Computed values

Crystal; Space group; Method; Remark; Result
amorphous Te-Sb-Se-Ge (30 at.% Sb, 19 at.% Se and 17 at.% Ge, balance Te); -; r2SCAN+rVV10; a learned potential made the glass; density 5.55 g/cm³
NbPo₄Rb₃; I4̄3m, cubic; r2SCAN shifted to the HSE06 gap+SOC; -; "refractive index at long wavelengths 2.68; electronic permittivity 7.16; refractive index at 589 nm 2.62; onset of direct absorption at 1 per μm 1.00 eV; calculated onset above band gap 0.00 eV; onset of direct absorption at 10 per μm 1.70 eV"